DFT results

With r²SCAN, we obtain for hexagonal Sb6 Ti6 Zr1 (space group P6/mmm) a Zr 4d PDOS at E$_F$ (states/eV/Zr atom) of 0.51, a Ti 3d PDOS at E$_F$ (states/eV/Ti atom) of 0.61, a Sb 5s PDOS at E$_F$ (states/eV/Sb atom) of 0.009 and a Sb 5p PDOS at E$_F$ (states/eV/Sb atom) of 0.10. With r²SCAN, we obtain for Pt9InGa2 (space group P4/mmm) a real permittivity ε′ at 633 nm of 10 and an imaginary part of the relative permittivity at 633 nm of 42. With r2SCAN+rVV10, we obtain for tetragonal CuGaSe$_2$(110) grown on tetragonal CuInS$_2$(110) a valence band offset of CuGaSe$_2$ with respect to CuInS$_2$ of 0.16 eV. Calculations on orthorhombic Ce1 Ga6 Ir2 La1 (space group Amm2) (+2% biaxial strain in the (001) plane) with HISS yield an atomic volume of 20 Å³ per atom. With r²SCAN, we obtain for tetragonal V1 Zn8 (space group I4/mmm) an electric field gradient V$_{zz}$ at V of 1.87 ×10²¹ V/m², a quadrupole asymmetry parameter for vanadium of 0.00, an unsigned quadrupole coupling constant (QCC) of V of 2.35 MHz and a frequency of the uppermost V NQR line of 0.504 MHz. With r2SCAN+rVV10, we obtain for triclinic C$_{14}$H$_{20}$N$_6$NiS$_4$ (space group P$\bar{1}$) a band-gap shift per unit pressure of -40.1 meV/GPa, a theoretical band gap volume deformation potential of 0.46 eV, a theoretical a$_V$ (lowest direct gap) of 0.58 eV and a bulk modulus B of 11.4 GPa. With r2SCAN+rVV10 with HSE06 band edges, we obtain for N$_{S}$ in hexagonal S2 Se4 W3 (space group P$\bar{6}$m2) (remark: The perfect crystal gains by a distortion that a defect or a carrier set off in another calculation, so it is probably unstable at 0 K, and these numbers are for the undistorted form) an unpaired-electron count n$_{unp}$ at a net charge of 0 of 1 and an unpaired-electron count n$_{unp}$ at a net charge of -1 of 0.00. With r2SCAN+rVV10, we obtain for orthorhombic As3 Na1 Sn3 (space group Pmc2$_1$) a net spin moment of 0.0 μ_B/atom. With CAM-B3LYP, we obtain for monoclinic Al6 As5 Sb1 (space group Pm) a strong optical absorption onset E$_{onset}$ at 10 μm⁻¹ of 5.930 eV, an optical reflectance for 589 nm light of 18.02 %, a refractive index at 589 nm of 2.475, an extinction coefficient k at 589 nm of 0.000, a refractive index at 193 nm of 4.159 and an extinction coefficient k at 193 nm of 0.664. With r²SCAN, we obtain for the (111) surface of tetragonal Cu1 Nb1 Si1 (space group P4/nmm) a WF of 4.8 eV. Calculations on trigonal Cs1 F6 K1 Sb1 (space group P3m1) with MS-PBEl (remark: doubtful: it relaxed to a cell whose proportions differ from the given one's by over 8%) yield a formation energy from the elements of -2.4 eV/atom. With r2SCAN+rVV10, we obtain for ZnInF3 (space group Cmcm) a theoretical density of 5.44 g cm⁻³. Calculations on the (11$\bar{2}$0) surface of 3R-MoSe$_2$ with r2SCAN+rVV10 yield a surface energy per unit area of 1.9 J m-2. Calculations on orthorhombic Co7 Ni3 (space group Amm2) with r2SCAN+SOC yield a spin part of the magnetisation of 1.64 T. With GGA-PBEsol, we obtain for trigonal B1 Ga1 N2 (space group P3m1) (-2% biaxial strain in the (0001) plane) a lowest Γ-point phonon frequency excluding acoustic modes (imaginary reported as negative) of 260.9 cm-1, an ε$_∞$ (isotropic average) of 5.482, an orientationally averaged refractive index in the long-wavelength limit of 2.341 and a linear birefringence (e-ray index minus o-ray index) of 0.137. With r2SCAN+rVV10 with HSE06 band edges, we obtain for S$_{F}$ in orthorhombic Ag1 C6 F5 (space group Cmcm) (site 8g at 0.24 0.4 0.25) an unpaired-electron count n$_{unp}$ at a net charge of 0 of 1 and an unpaired-electron count n$_{unp}$ at a net charge of -1 of 0.00. With r²SCAN, we obtain for BaRhAl2 (space group Cmcm) an absorption cross section per particle volume (C$_{abs}$/V) for a small sphere immersed in water, 400 to 700 nm of 29 μm²/μm³ and an absorption cross section per particle volume (C$_{abs}$/V) for a small sphere immersed in water, 700 to 1350 nm of 6.9 μm²/μm³. Calculations on the (20$\bar{1}$) surface of monoclinic Bi2 O6 W1 (space group C2/m) (outermost layer O, subsurface O and Bi) with r²SCAN yield an energy of occupied surface states above the valence band maximum of 0.21 eV and an azimuthally averaged tensile surface stress of 0.3 N/m. Calculations on tetragonal Al3 Ir1 Ni1 Ru1 (space group P4mm) with DFT-LDA yield an atomic volume of 13 Å³ per atom. With r²SCAN, we obtain for orthorhombic Ag1 Mg1 S4 U1 (space group Imma) an atomic volume of 23 Å³ per atom. Calculations on LiInSi$_2$O$_6$ clinopyroxene with r²SCAN yield an energy offset between the first and second valence bands of 0.02 eV. With Boltzmann equation in r2SCAN+rVV10, we obtain for monoclinic Nb1 Si1 Ta1 Te4 (space group P2$_1$/c) (temperature: 300) (remark: without scattering by electrons) a Tr(κ$_L$)/3 at 300 K from DFT (r2SCAN) and the Boltzmann transport equation of 10.67 W/m·K and a lowest directional κ$_L$ at 300 K (r2SCAN, phonon BTE) of 1.10 W/m·K. With r²SCAN, we obtain for tetragonal Cd1 In2 Mg1 Pt2 (space group P$\bar{4}$m2) a lowest Γ-point phonon frequency excluding acoustic modes (imaginary reported as negative) of 74.51 cm-1. With r²SCAN, we obtain for NbVMoRu (space group F-43m) a Nb 4d PDOS per atom integrated over occupied states of 4.1, an occupied Nb 4d band center relative to the Fermi level of -3.17 eV, a V 3d PDOS per atom integrated over occupied states of 3.7, an occupied V 3d band center relative to the Fermi level of -2.36 eV, a Mo 4d PDOS per atom integrated over occupied states of 5.4 and an occupied Mo 4d band center relative to the Fermi level of -2.59 eV. Calculations on orthorhombic Al3 As2 B1 P2 (space group Pmm2) with SCAN+rVV10 yield a hole eff. mass (directional harmonic avg.) of 0.318 m_e. With r2SCAN+rVV10, we obtain for rhombohedral Ge1 Sn1 Te2 (space group R3m) a Te 5s PDOS per atom integrated over occupied states of 1.8, a band center ε_5s − E$_{VBM}$ of occupied Te states of -11.72 eV, a Te 5p PDOS per atom integrated over occupied states of 4.2 and a band center ε_5p − E$_{VBM}$ of occupied Te states of -3.30 eV. With r²SCAN, we obtain for Be2Sn2AsP3 (space group C2) (at 300 K) a lattice thermal conductivity of 28 W/m·K, an isotopically pure lattice thermal conductivity of 31 W/m·K, a phonon thermal conductivity for a grain size of 100 nm of 7.7 W/m·K, a thermal diffusivity due to phonons of 16 mm²/s, an isochoric volumetric heat capacity of 1.69 MJ/(m³ K) and an anharmonic phonon linewidth as a percentage of phonon frequency (weighted by heat capacity) of 0.35. With r2SCAN+rVV10, we obtain for a neutral Ba vacancy in Ba4SiP4 (space group P-43n) (site 8e at 0.15 0.15 0.15, Ba-rich) a Δμ$_{tot}$ of 0.0 μB. With r²SCAN, we obtain for orthorhombic B2 C1 U1 (space group Pmma) an average interband dielectric loss factor ε″ over the 800–2500 nm band of 30. With MACE-MPA-0 (machine-learned potential), we obtain for tetragonal Cu1 Hf1 Sc2 (space group P4/mmm) (+1% uniaxial strain along [001]) a lowest Γ-point phonon frequency excluding acoustic modes (imaginary reported as negative) of 94.80 cm-1. Calculations on Mg on Al's site in CuAu-ordered GaAlAs2 (space group P-4m2) with r2SCAN with HSE06 band edges yield a (0/-) CTL above the VBM of 0.04 eV and a (0/-) CTL below the CBM of 1.80 eV. Calculations on trigonal O8 S2 Sc1 Tl1 (space group P$\bar{3}$m1) with r²SCAN yield a hole eff. mass (ab plane) of 3.7 m_e and a hole effective mass along the c axis of 5.0 m_e.